Crystal; Symmetry; System; Functional; Remark; Result
Ag₃PSe₄; Pmn2₁; Li in an interstitial position, in the growth that favours it most; r2SCAN with HSE06 band edges; further charges may be stable; formation energy at the VBM for charge state +1 0.13 eV
gadolinium bismuth oxide (GdBiO₃); Cm; -; r2SCAN; -; size of the spin moment per gadolinium atom with spin-orbit interaction included 6.81 μB
BaRhInGe; P4/nmm; -; r2SCAN; -; "position of the reflectivity dip 520 nm; reflectance at the dip minimum 43 %"
molybdenum phosphide (MoP); I4₁md; (110) face, 5.6 Å film; HSE06; doubtful: it includes the strain energy of another functional's geometry; surface formation energy 2.33 J/m2
Sc3PtNi2; P4/mmm; -; r2SCAN; -; computed bandgap 0.00 eV
CeSb₃S₆; P2₁/m; -; r2SCAN+rVV10; -; "hole effective mass along the b axis 4.3 m_e; hole effective mass along the a axis 48 m_e"
KSi₂BO₆; P2₁2₁2₁; -; r2SCAN; signs depend on the cell's orientation; "ionic contribution to the Pockels coefficient r52 0.17 pm/V; ionic contribution to the Pockels coefficient r41 0.14 pm/V; ionic contribution to the Pockels coefficient r63 0.01 pm/V"
KCuZrTe3; P21/m; -; the study of doping limits (r2SCAN+rVV10, against HSE06's band edges); -; "depth of the n-type pinning level below the bottom of the conduction band -0.39 eV; lowest Fermi level attainable by p-type doping, referenced to the VBM -0.56 eV"
magnesium aluminum germanide (Mg₁₆Al₁₂Ge); Cm; -; r2SCAN; -; "mean Bader charge on magnesium atoms 1.39 e; mean Bader charge on aluminum atoms -1.67 e; mean Bader charge on germanium atoms -2.16 e"
AgInHfS4; Imma; -; r2SCAN; -; "second-order elastic constant C44 30.2 GPa; second-order elastic constant C55 30.8 GPa; second-order elastic constant C66 11.4 GPa"
magnesium mercury sulfide (Mg₂Hg₃S₅); R3̄m; -; r2SCAN; -; "mass per unit volume 6.811 g/cm^3; average nearest-neighbor distance 2.685 Å; unit cell dimension a 3.809 Å; c-axis lattice parameter 47.19 Å; ⟨d⟩ from the Hg site to its 6 NNs 2.749 Å"
Mg2Cd5STe6; R3m; -1.2% biaxial strain in the (0001) plane; PBEsol; -; average volume per atom 32.0 Å^3/atom
lithium niobate-type MgTiO₃; -; at 600 K; r2SCAN; -; "κL,a 6.2 W/m-K; lattice thermal conductivity κl in the b direction 6.2 W/m-K; lattice thermal conductivity along the c axis 5.8 W/m-K"
copper indium aluminum telluride (Cu₂InAlTe₄); I4̄2m; (100) face, 9.1 Å film; PBEsol; -; surface EA 3.98 eV
Ti₂MoIr intermetallic; Fm3̄m; (100) face; LDA; -; surface formation energy 3.26 J/m2
gallium nitride (GaN); -; Sn–Sc complex (Sn_Ga–Sc_Ga); HSE06; -; binding energy of the complex ((Sc_Ga-Sn_Ga)• from Sc_Ga× + Sn_Ga•, energy released on pairing) 0.00 eV
Ru2TiGe; Fm-3m; -; r2SCAN+SOC; The undoped crystal's own electrons and holes change the coefficient by 10 μV/K or more up to 10¹⁹ per cm³ at 300 K, up to 10¹⁹ at 600 K and up to 10²⁰ at 900 K, and the second set's often at heavier doping and lower temperature too. Those values hang on the gap, and on giving electrons and holes the same relaxation time. HSE06 gives these bands a gap of 0.69 eV; "undoped thermopower S at 300 K with relaxation time inversely proportional to the DOS 157 μV K⁻¹; undoped thermopower S at 600 K with relaxation time inversely proportional to the DOS 132 μV K⁻¹; undoped thermopower S at 900 K with relaxation time inversely proportional to the DOS 117 μV K⁻¹"
Ca₂AsPO₇; Cm; -; r2SCAN; without LO-TO splitting; highest-frequency Γ mode without LO–TO splitting 1072 1/cm
full-Heusler ZrCo₂Ga; Fm3̄m; +2% biaxial strain in the (001) plane, other dimensions held; r2SCAN; -; "electronic density of states near the Fermi level (within about 0.2 eV) 0.417 states/eV per atom; Fermi velocity averaged over the Fermi surface 3.704 10⁵ m/s; spin polarization near the Fermi level 53.15 %; max. atomic spin moment ms 0.867 μB; ΔE vs. the undeformed cell 11.09 meV per atom; mean in-plane normal stress in the tension-positive convention 6.722 GPa"
Y₂CrFeIn intermetallic; Pmma; 2 + 2 superlattice; HSE06; -; average volume per atom 21.0 Å^3/atom
calcium gallium bromide (Ca₂GaBr); P2₁/m; -; r2SCAN+rVV10; -; resistivity × MFP, worst axis 551 ×10⁻¹⁶ Ω m²
C₁₄H₃₄N₄O₄; P1̄; -; r2SCAN+rVV10; -; effective mass of electrons 2.70 m_e
Pd2PbBi; Cmc21; -; r2SCAN; -; "mean Bader charge on palladium atoms -0.42 e; mean Bader charge on lead atoms 0.45 e; mean Bader charge on bismuth atoms 0.39 e"
sulvanite-type Cu₃TaSe₄(100) surface; -; -; r2SCAN+rVV10; -; surface ionization energy 4.71 eV